| Compound | Symmetry | System | Method | Distance between the film's outermost nuclei [Å] | Shortest distance between two atoms [Å] |
|---|---|---|---|---|---|
| BaFe2H6 | P6/mmm | (10-11) surface, 6.2 Å film | r²SCAN | 5.066 | 1.643 |